DFT results

## K2SnBr4 [C2/m, #12], (100) face, 12.4-Å-thick slab
HSE06 hybrid DFT results
calculated electronic band gap: 3.57 eV

## Ca2TiO4 [Pnma, #62], interstitial O
r²SCAN with HSE06 band edges results
no. of unpaired electrons for defect charge +1: 1
no. of unpaired electrons for defect charge 0: 0.00
no. of unpaired electrons for defect charge -1: 1
no. of unpaired electrons for defect charge -2: 0.00

## Ac2GeAt2 [R-3m, #166]
r²SCAN+rVV10 results
distance to the convex hull: 0.0 meV/atom
calculated density: 7.38 g cm⁻³
heat of formation with spin-orbit effects included: -1.238 eV per atom

## yttrium sesquicarbide (100) with a tantalum nitride (10-10) [P-6m2] overlayer
r²SCAN+rVV10 results
work of separation: 1.84 J/m²
minimum interfacial distance: 2.24 Å
contact potential difference: 2.52 eV

## Ag3Ga2 [P-3m1, #164]
PET-MAD-S 1.6 (machine-learned potential) results
formation energy from the elements: 0.10 eV per atom

## BaRh2In [P6_3/mmc, #194]
r2SCAN meta-GGA results
Drude plasma energy ħΩ_p: 3.64 eV
vF,rms: 3.83 ×10⁵ m/s
bulk resistivity × electron mean free path: 17.2 ×10⁻¹⁶ Ω m²
lowest free-carrier plasma energy: 1.92 eV
ħω_p (max): 4.25 eV
ρ0λ along the best axis: 12.8 ×10⁻¹⁶ Ω m²

## KRuAsO6 [P312, #149]
r2SCAN meta-GGA results
mean atoms-in-molecules (AIM) basin volume for K: 20.8 Å3
mean atoms-in-molecules (AIM) basin volume for Ru: 9.8 Å3
mean atoms-in-molecules (AIM) basin volume for As: 6.4 Å3
mean atoms-in-molecules (AIM) basin volume for O: 15.2 Å3

## BAs, He migration by the interstitial mechanism, zinc-blende, charge 0
RPA+ on HSE06's orbitals results
remark: this method missed its lab check
migration barrier in all three dimensions: 1.28 eV